Calculated properties

CaMgGe (space group F-43m) | PET-OMAD-S (machine-learned potential) | cell volume V: 303.1 Å³ | number of formula units Z: 4
K3CeV2O8 (space group P-3m1) | r2SCAN+U | unit cell volume: 241.5 Å³ | number of formula units Z: 1 | volume per atom: 17.25 Å³